{"compound": "P42/mnm FeF2(001) on F-43m TbNiSb(100)", "method": "r2SCAN+rVV10", "work of separation [J/m²]": 1.81, "shortest distance across [Å]": 2.33, "interface dipole [eV]": -0.31}
{"compound": "triclinic C₅H₆N₂NiO₆", "space_group": "P1̄, triclinic", "method": "r2SCAN+U+rVV10", "bulk modulus [GPa]": 39}
{"compound": "Li4IrO4", "space_group": "I4/m", "method": "HSE06", "remark": "not the ground state", "formation energy [eV/atom]": -1.58}
{"compound": "tetragonal La₂Au₄GaAl₃", "space_group": "P4̄m2, tetragonal", "method": "r2SCAN", "plasma frequency [eV]": 4.80, "rms Fermi velocity [×10⁵ m/s]": 5.82, "resistivity times mean free path [×10⁻¹⁶ Ω m²]": 13.3, "lowest plasma frequency [eV]": 3.33, "highest plasma frequency [eV]": 5.39, "resistivity times mean free path along best axis [×10⁻¹⁶ Ω m²]": 10.9}